DFT results

r2SCAN+U gives MoPO4 (P4122) a cell volume V of 273.6 Å³ and a number of atoms in the cell of 24.